NaCa4B3O9 (space group Pm, monoclinic) by a learned potential, harmonic, at constant volume, on a structure that the potential relaxed and DFT didn't => constant-volume heat capacity CV at 298 K (MLIP, harmonic approximation) 289 J/(mol K)
Ce2RuN3H (space group Immm, orthorhombic), element: H by a learned potential, harmonic, at constant volume, on a structure that the potential relaxed and DFT didn't => constant-volume heat capacity CV at 298 K (MLIP, harmonic approximation) 132.3 J/(mol K)
Nb2Sn (space group Pnma, orthorhombic), element: Sn by a learned potential, harmonic, at constant volume, on a structure that the potential relaxed and DFT didn't => constant-volume heat capacity CV at 298 K (MLIP, harmonic approximation) 70.5 J/(mol K)
CdSb7As (space group P3m1, trigonal) by a learned potential, harmonic, at constant volume, on a structure that the potential relaxed and DFT didn't => constant-volume heat capacity CV at 298 K (MLIP, harmonic approximation) 219.6 J/(mol K)
RbHf2N3 (space group I4/mmm, tetragonal) by PET-MAD, harmonic, at constant volume, on a structure that the potential relaxed and DFT didn't => constant-volume heat capacity CV at 298 K (MLIP, harmonic approximation) 120.6 J/(mol K)
GdMgOsH6 (space group F-43m), element: H by a learned potential, harmonic, at constant volume, on a structure that the potential relaxed and DFT didn't => constant-volume heat capacity CV at 298 K (MLIP, harmonic approximation) 114.3 J/(mol K)
SnRuSe (space group Pmn21), element: Sn by a learned potential, harmonic, at constant volume, on a structure that the potential relaxed and DFT didn't => constant-volume heat capacity CV at 298 K (MLIP, harmonic approximation) 69.9 J/(mol K)
LiGdIrH6 (space group F-43m, cubic), element: H by PET-OMat, harmonic, at constant volume, on a structure that the potential relaxed and DFT didn't => constant-volume heat capacity CV at 298 K (MLIP, harmonic approximation) 117.9 J/(mol K)
GdScIr2H4 (space group Amm2, orthorhombic), element: H by a learned potential, harmonic, at constant volume, on a structure that the potential relaxed and DFT didn't => constant-volume heat capacity CV at 298 K (MLIP, harmonic approximation) 112.0 J/(mol K)
Tl5Zn2F13 (space group Cmmm, orthorhombic) by PET-MAD, harmonic, at constant volume, on a structure that the potential relaxed and DFT didn't => constant-volume heat capacity CV at 298 K (MLIP, harmonic approximation) 456 J/(mol K)
Mn5O8 (space group C2/m, monoclinic) by a learned potential, harmonic, at constant volume, on a structure that the potential relaxed and DFT didn't => constant-volume heat capacity CV at 298 K (MLIP, harmonic approximation) 237 J/(mol K)
PbLuInS4 (space group Pnma, orthorhombic), element: Pb by a learned potential, harmonic, at constant volume, on a structure that the potential relaxed and DFT didn't => constant-volume heat capacity CV at 298 K (MLIP, harmonic approximation) 163.1 J/(mol K)
Cu2P2SeS (space group P21, monoclinic) by a learned potential, harmonic, at constant volume, on a structure that the potential relaxed and DFT didn't => constant-volume heat capacity CV at 298 K (MLIP, harmonic approximation) 132.0 J/(mol K)
Gd2S3 (space group Pnma, orthorhombic) by a learned potential, harmonic, at constant volume, on a structure that the potential relaxed and DFT didn't => constant-volume heat capacity CV at 298 K (MLIP, harmonic approximation) 115.0 J/(mol K)
NaLiZrF6 (space group P-31m), element: Li by a learned potential, harmonic, at constant volume, on a structure that the potential relaxed and DFT didn't => constant-volume heat capacity CV at 298 K (MLIP, harmonic approximation) 189.0 J/(mol K)
BaTeF6 (space group Pm, monoclinic) by a learned potential, harmonic, at constant volume, on a structure that the potential relaxed and DFT didn't => constant-volume heat capacity CV at 298 K (MLIP, harmonic approximation) 171.2 J/(mol K)
Co2CrBr6 (space group Pnnm, orthorhombic) by a learned potential, harmonic, at constant volume, on a structure that the potential relaxed and DFT didn't => constant-volume heat capacity CV at 298 K (MLIP, harmonic approximation) 216.0 J/(mol K)
BaRu2Sb2 (space group I4/mmm, tetragonal), element: Sb by a learned potential, harmonic, at constant volume, on a structure that the potential relaxed and DFT didn't => constant-volume heat capacity CV at 298 K (MLIP, harmonic approximation) 118.5 J/(mol K)
RbLiAl2Se4 (space group Ima2, orthorhombic) by a learned potential, harmonic, at constant volume, on a structure that the potential relaxed and DFT didn't => constant-volume heat capacity CV at 298 K (MLIP, harmonic approximation) 180.0 J/(mol K)
Pd3Hg2 (space group I4/mmm) by a learned potential, harmonic, at constant volume, on a structure that the potential relaxed and DFT didn't => constant-volume heat capacity CV at 298 K (MLIP, harmonic approximation) 121.0 J/(mol K)
LuPt2Ga2 (space group I4/mmm, tetragonal) by PET-MAD, harmonic, at constant volume, on a structure that the potential relaxed and DFT didn't => constant-volume heat capacity CV at 298 K (MLIP, harmonic approximation) 120.5 J/(mol K)
RbLaNb2O7 (space group Ima2, orthorhombic), element: Rb by a learned potential, harmonic, at constant volume, on a structure that the potential relaxed and DFT didn't => constant-volume heat capacity CV at 298 K (MLIP, harmonic approximation) 217 J/(mol K)
Na3VSe2S2 (space group Cc, monoclinic) by a learned potential, harmonic, at constant volume, on a structure that the potential relaxed and DFT didn't => constant-volume heat capacity CV at 298 K (MLIP, harmonic approximation) 185.6 J/(mol K)
Th6Pd5Au3 (space group R3, rhombohedral) by PET-MAD, harmonic, at constant volume, on a structure that the potential relaxed and DFT didn't => constant-volume heat capacity CV at 298 K (MLIP, harmonic approximation) 344 J/(mol K)
K4Cu3Sn20 (space group R3), element: K by a learned potential, harmonic, at constant volume, on a structure that the potential relaxed and DFT didn't => constant-volume heat capacity CV at 298 K (MLIP, harmonic approximation) 656 J/(mol K)
RuRhSb2 (space group P21/m), element: Sb by a learned potential, harmonic, at constant volume, on a structure that the potential relaxed and DFT didn't => constant-volume heat capacity CV at 298 K (MLIP, harmonic approximation) 94.4 J/(mol K)
NaGaTe2 (space group I4/mcm, tetragonal), element: Na by a learned potential, harmonic, at constant volume, on a structure that the potential relaxed and DFT didn't => constant-volume heat capacity CV at 298 K (MLIP, harmonic approximation) 96.8 J/(mol K)
RbInSn2Te6 (space group P1, triclinic), element: Rb by a learned potential, harmonic, at constant volume, on a structure that the potential relaxed and DFT didn't => constant-volume heat capacity CV at 298 K (MLIP, harmonic approximation) 243 J/(mol K)
Ba2AuCdPb6 (space group Amm2, orthorhombic), element: Ba by a learned potential, harmonic, at constant volume, on a structure that the potential relaxed and DFT didn't => constant-volume heat capacity CV at 298 K (MLIP, harmonic approximation) 247 J/(mol K)
B33 HfPt (space group Cmcm) by a learned potential, harmonic, at constant volume, on a structure that the potential relaxed and DFT didn't => constant-volume heat capacity CV at 298 K (MLIP, harmonic approximation) 48.6 J/(mol K)
CsNb2O5H (space group I41md, tetragonal) by a learned potential, harmonic, at constant volume, on a structure that the potential relaxed and DFT didn't => constant-volume heat capacity CV at 298 K (MLIP, harmonic approximation) 161.1 J/(mol K)
KNa2B3O6 (space group C2/c, monoclinic), element: Na by a learned potential, harmonic, at constant volume, on a structure that the potential relaxed and DFT didn't => constant-volume heat capacity CV at 298 K (MLIP, harmonic approximation) 193 J/(mol K)